## Mg₂Al (space group P6₃/mmc, hexagonal)
r2SCAN results
resistivity from phonons at 300 K (in the basal plane): 8.056 μΩ cm
resistivity from phonons at 300 K (along c): 5.707 μΩ cm
electron-phonon coupling constant λ: 0.479
electrons' mean free path at 300 K: 12.84 nm

## Cu₂AuIn₂ (space group P3m1, trigonal), constrained to the Ni₂AuIn₂ lattice
PBEsol results
resistivity from phonons at 300 K (in the basal plane): 5.566 μΩ cm
resistivity from phonons at 300 K (along c): 9.029 μΩ cm
electron-phonon coupling constant λ: 0.265
electrons' mean free path at 300 K: 18.49 nm

## Ti6CO2 (space group P-31m)
PBEsol results
remark: doubtful
resistivity from phonons at 300 K (in the basal plane): 115.1 μΩ cm
resistivity from phonons at 300 K (along c): 101.1 μΩ cm
electron-phonon coupling constant λ: 0.806
electrons' mean free path at 300 K: 1.498 nm

## Ti4AgInN2 (space group P-6m2)
r2SCAN results
resistivity from phonons at 300 K (in the basal plane): 44.17 μΩ cm
resistivity from phonons at 300 K (along c): 66.08 μΩ cm
electron-phonon coupling constant λ: 0.630
electrons' mean free path at 300 K: 5.486 nm

## LaTaNi₂Ge₂ (space group P-3m1, trigonal)
r2SCAN results
resistivity from phonons at 300 K (in the basal plane): 57.05 μΩ cm
resistivity from phonons at 300 K (along c): 120.8 μΩ cm
electron-phonon coupling constant λ: 0.617
electrons' mean free path at 300 K: 2.500 nm

## Zr4HfRu (space group P4/mmm)
r2SCAN results
resistivity from phonons at 300 K (in the basal plane): 30.55 μΩ cm
resistivity from phonons at 300 K (along c): 113.0 μΩ cm
electron-phonon coupling constant λ: 0.677
electrons' mean free path at 300 K: 3.057 nm

## TiAg₂ (space group P4/nmm, tetragonal)
r2SCAN results
resistivity from phonons at 300 K (in the basal plane): 15.49 μΩ cm
resistivity from phonons at 300 K (along c): 20.22 μΩ cm
electron-phonon coupling constant λ: 0.616
electrons' mean free path at 300 K: 10.91 nm

## Y₂Hf₂GeSi (space group P4mm, tetragonal), constrained to the Y₂Ti₂GeSi lattice
r2SCAN results
resistivity from phonons at 300 K (in the basal plane): 43.29 μΩ cm
resistivity from phonons at 300 K (along c): 148.3 μΩ cm
electron-phonon coupling constant λ: 0.444
electrons' mean free path at 300 K: 3.592 nm